DFT (r2SCAN) gives hexagonal RbScSe2O6 (P6_3mc) a hole Fröhlich parameter αh of 7.19 and an averaged LO-phonon energy ELO of 52 meV.

r²SCAN+rVV10 and r²SCAN gives orthorhombic SnHfTe4 (Cmc2_1) a hole Fröhlich parameter αh of 0.354, a polaronic binding energy of a hole of 5.3 meV, an effective mass of the hole polaron of 0.39 m₀ and an averaged LO-phonon energy ELO of 15 meV.

DFT (r2SCAN) predicts that orthorhombic PdMg2O4 (Cmmm) has a hole Fröhlich parameter αh of 2.08, a polaronic binding energy of a hole of 150 meV, an effective mass of the hole polaron of 3.0 m₀ and an averaged LO-phonon energy ELO of 70 meV.

r²SCAN+rVV10 and r²SCAN predicts that Cs3SbO3 (P213) has a hole Fröhlich parameter αh of 6.47 and an averaged LO-phonon energy ELO of 28 meV.

DFT (r2SCAN) predicts that monoclinic ordered ZnSiAs0.5P1.5 (C2) has a hole Fröhlich parameter αh of 0.157, a polaronic binding energy of a hole of 7.4 meV and an averaged LO-phonon energy ELO of 47 meV.

r²SCAN+rVV10 and r²SCAN gives monoclinic CaGeTe2 (Pm) a hole Fröhlich parameter αh of 1.03, a polaronic binding energy of a hole of 20 meV and an averaged LO-phonon energy ELO of 19 meV.

DFT (r2SCAN) gives tetragonal CaRb2H4 (I4/mmm) a hole Fröhlich parameter αh of 5.24, a polaronic binding energy of a hole of 470 meV and an averaged LO-phonon energy ELO of 83 meV.

r²SCAN+rVV10 and r²SCAN predicts that monoclinic Ba6TeSe3S2 (C2/m) has a hole Fröhlich parameter αh of 2.59, a polaronic binding energy of a hole of 63 meV, an effective mass of the hole polaron of 1.1 m₀ and an averaged LO-phonon energy ELO of 23 meV.